Simulation summary

crystal  symmetry  case  functional  formation enthalpy [eV atom⁻¹]
Ti2BC  Pmmm  no spin  r²SCAN  -0.94
CuSr$_2$SeO$_6$  I4/m  -  r²SCAN  -1.84
RuCrMnO$_6$  P4$_2$nm  -  r2SCAN+U  -1.75
In12Bi3Sb  P4/mmm  -  r2SCAN+rVV10  0.04